Calculations on B2 ScIr (Pm-3m) with r2SCAN+rVV10 yield a shear modulus of 82 GPa and a Young's modulus of 214 GPa.